First-principles data

amorphous Si62B30C8 at 2.505 g/cm³
functional: r2SCAN+rVV10
remark: a learned potential made the glass
isochoric specific heat capacity from harmonic phonons at 100 K: 0.281 kJ/(kg K)
isochoric specific heat capacity from harmonic phonons at 150 K: 0.468 kJ/(kg K)
isochoric specific heat capacity from harmonic phonons at 200 K: 0.619 kJ/(kg K)
isochoric specific heat capacity from harmonic phonons at 250 K: 0.733 kJ/(kg K)
isochoric specific heat capacity from harmonic phonons at 300 K: 0.819 kJ/(kg K)
isochoric specific heat capacity from harmonic phonons at 400 K: 0.933 kJ/(kg K)

amorphous Co74B21Cr5
functional: r²SCAN
remark: a learned potential made the glass
isochoric specific heat capacity from harmonic phonons at 100 K: 0.225 kJ/(kg K)
isochoric specific heat capacity from harmonic phonons at 150 K: 0.322 kJ/(kg K)
isochoric specific heat capacity from harmonic phonons at 200 K: 0.381 kJ/(kg K)
isochoric specific heat capacity from harmonic phonons at 250 K: 0.418 kJ/(kg K)
isochoric specific heat capacity from harmonic phonons at 300 K: 0.443 kJ/(kg K)
isochoric specific heat capacity from harmonic phonons at 400 K: 0.471 kJ/(kg K)

66ZnO-17HfO₂-17SnO₂ glass (mol%)
functional: r2SCAN+rVV10
remark: a learned potential made the glass
isochoric specific heat capacity from harmonic phonons at 500 K: 0.461 kJ/(kg K)
isochoric specific heat capacity from harmonic phonons at 600 K: 0.474 kJ/(kg K)

Ge₂₇Ga₁₄Si₁₃Te₄₆ glass
functional: r2SCAN+rVV10
remark: a learned potential made the glass
isochoric specific heat capacity from harmonic phonons at 100 K: 0.188 kJ/(kg K)
isochoric specific heat capacity from harmonic phonons at 150 K: 0.223 kJ/(kg K)
isochoric specific heat capacity from harmonic phonons at 200 K: 0.241 kJ/(kg K)
isochoric specific heat capacity from harmonic phonons at 250 K: 0.251 kJ/(kg K)
isochoric specific heat capacity from harmonic phonons at 300 K: 0.257 kJ/(kg K)
isochoric specific heat capacity from harmonic phonons at 400 K: 0.263 kJ/(kg K)

Si₇₈C₂₂ glass (ρ = 2.515 g/cm³)
functional: r2SCAN+rVV10
remark: a learned potential made the glass
isochoric specific heat capacity from harmonic phonons at 500 K: 0.891 kJ/(kg K)
isochoric specific heat capacity from harmonic phonons at 600 K: 0.925 kJ/(kg K)

52.7La₂O₃-47.3ZrO₂ glass (mol%)
functional: r2SCAN+rVV10
remark: a learned potential made the glass
isochoric specific heat capacity from harmonic phonons at 500 K: 0.408 kJ/(kg K)
isochoric specific heat capacity from harmonic phonons at 600 K: 0.417 kJ/(kg K)

Si₄₇Te₂₇Se₂₆ glass
functional: r2SCAN+rVV10
remark: a learned potential made the glass
isochoric specific heat capacity from harmonic phonons at 500 K: 0.349 kJ/(kg K)
isochoric specific heat capacity from harmonic phonons at 600 K: 0.354 kJ/(kg K)

amorphous Al46Hf32Si22 oxide
functional: r2SCAN+rVV10
remark: a learned potential made the glass
isochoric specific heat capacity from harmonic phonons at 100 K: 0.156 kJ/(kg K)
isochoric specific heat capacity from harmonic phonons at 150 K: 0.249 kJ/(kg K)
isochoric specific heat capacity from harmonic phonons at 200 K: 0.329 kJ/(kg K)
isochoric specific heat capacity from harmonic phonons at 250 K: 0.393 kJ/(kg K)
isochoric specific heat capacity from harmonic phonons at 300 K: 0.443 kJ/(kg K)
isochoric specific heat capacity from harmonic phonons at 400 K: 0.513 kJ/(kg K)